r2SCAN+rVV10 predicts that monoclinic F2 O6 V2 Zr1 in C2/m has a total spin moment of 0.00 μB per formula unit.
r2SCAN+rVV10 gives tetragonal AlAs (aluminum arsenide) in P4₂/mnm a total spin moment of 0.00 μB per formula unit.
HSE06 gives monoclinic F11 H8 N3 O2 Zn8 in Pm a total spin moment of 0.00 μB per formula unit.
PBE gives Lu12FeNi2Al2 in I4/mmm a total spin moment of 0.00 μB per formula unit.
r2SCAN predicts that tetragonal Au1 V1 Zr2 in P4/mmm has a total spin moment of 0.00 μB per formula unit.
PBE predicts that tetragonal Fe1 Ni1 Pt1 in I4mm (remark: another spin order may be lower) has a total spin moment of 3.90 μB per formula unit.
r2SCAN+rVV10 predicts that Rb2TlSbI6 in I4/m has a total spin moment of 0.00 μB per formula unit.
r2SCAN gives orthorhombic Al1 Cs1 O4 Te1 in Pnma a total spin moment of 0.00 μB per formula unit.
optB86b-vdW gives triclinic Rb1 Sb1 Se3 in P1̄ a total spin moment of 0.00 μB per formula unit.
r2SCAN gives tetragonal Ni9 V1 Y2 in P4/mmm a total spin moment of 0.00 μB per formula unit.
r2SCAN gives rhombohedral Al9 B1 Be1 O16 in R3m a total spin moment of 0.00 μB per formula unit.
r2SCAN gives cubic Co3 Hg1 Mn4 O12 in Im3̄ (remark: another spin order may be lower) a total spin moment of 20.94 μB per formula unit.
PBEsol predicts that FeAs in I41md (remark: another spin order may be lower) has a total spin moment of 1.33 μB per formula unit.
r2SCAN+D3(BJ) predicts that monoclinic Se2 Sn1 Te2 V1 in P2/m (remark: not the ground state; doubtful: it relaxed to a cell whose proportions differ from the given one's by over 8%) has a total spin moment of 1.72 μB per formula unit.
r2SCAN+rVV10 gives monoclinic Mn1 Pt1 S4 in C2/m (remark: other calculations of this phase find no net moment) a total spin moment of 3.0 μB per formula unit.
r2SCAN+rVV10 gives monoclinic Ba2 La1 Rb1 Te4 in P2₁/m a total spin moment of 0.00 μB per formula unit.
r2SCAN predicts that tetragonal Cr1 Ni6 Sn1 in P4/mmm has a total spin moment of 2.14 μB per formula unit.
r2SCAN predicts that Ba3W2O9 in R-3c has a total spin moment of 0.00 μB per formula unit.
r2SCAN predicts that AlB3C3 in P21/c has a total spin moment of 0.00 μB per formula unit.
PBEsol predicts that orthorhombic Co1 Cu1 Pt4 Ru2 in C222 (remark: doubtful; another spin order may be lower) has a total spin moment of 1.75 μB per formula unit.
HSE06 gives Li2UTe3 in C2/m a total spin moment of 2.00 μB per formula unit.
PBEsol predicts that rhombohedral Mo6 Ni1 Se8 in R3̄ has a total spin moment of 0.23 μB per formula unit.
r2SCAN+rVV10 predicts that monoclinic As7 Bi23 Mo1 Sb1 Te24 in Cm (remark: the magnetic order is undecided) has a total spin moment of 3.00 μB per formula unit.
r2SCAN predicts that KMn(CN)3 in P21/c has a total spin moment of 2.0 μB per formula unit.